HSE06 run on (001)-oriented ordered GeTe0.5S0.5 surface in No. 11, Te termination above Ge, from the bulk band edges finished: surface ionization energy = 4.79 eV
HSE06 run on (001)-oriented CrPSe3S surface in No. 12, 2 Se termination above Se, from the bulk band edges finished: surface ionization energy = 6.03 eV
r2SCAN+rVV10 run on (010)-oriented InK5Se4 surface in No. 31 finished: surface ionization energy = 3.97 eV
HSE06 run on (0001)-oriented AlSiSe3 surface in No. 162, 3 Se termination above Si, from the bulk band edges finished: surface ionization energy = 6.31 eV
r2SCAN+SOC run on (100)-oriented ScSrSb surface in No. 129, 4.5 Å film finished: surface ionization energy = 2.92 eV
HSE06 run on (001)-oriented GaLi3Cs2O4 surface in No. 72, a half layer of Cs termination above 2 O, from the bulk band edges finished: surface ionization energy = 3.01 eV
r2SCAN run on perovskite SrTaO2N in I4/mcm, (111) surface finished: surface ionization energy = 4.97 eV
HSE06 run on (100)-oriented WOF3 surface in No. 19, F (out of OF) termination above F, F, W, O (out of OF), OF, W, F, F, F, F, W, OF and OF, from the bulk band edges finished: surface ionization energy = 8.10 eV
r2SCAN+U run on (001)-oriented SrFePO4F2 surface in No. 14, O termination above O (out of SrPO), F, SrP (out of SrPO) and O2F, from the bulk band edges finished: surface ionization energy = 7.58 eV
r2SCAN+rVV10 run on (101)-oriented stannite CdCu2SiTe4 surface in No. 121, a half layer of Cd termination above Te, from the bulk band edges finished: surface ionization energy = 4.79 eV
HSE06 run on (10-11)-oriented Nb3YS6 surface in No. 193, S termination above S, Nb and S, from the bulk band edges finished: surface ionization energy = 4.82 eV
r2SCAN+rVV10 run on (001)-oriented Bi2AgF12 surface in No. 2 finished: surface ionization energy = 9.85 eV
HSE06 run on (10-11)-oriented VNb6Rb2Cl18 surface in No. 148, Cl termination above 2 Cl, from the bulk band edges finished: surface ionization energy = 5.32 eV
LDA run on (11-20)-oriented Zn2HgS2Se surface in No. 156, 7.9 Å film finished: surface ionization energy = 6.05 eV
HSE06 run on (101)-oriented TiLu2O5 surface in No. 62, O termination above Ti, Lu, O, 2 O, O, O, Ti, Lu, LuO and O, from the bulk band edges finished: surface ionization energy = 7.34 eV
r2SCAN run on strontium germanate (SrGeO3) in No. 2, (001) surface, 2 Sr termination above a half layer of O and O, from the bulk band edges finished: surface ionization energy = 4.88 eV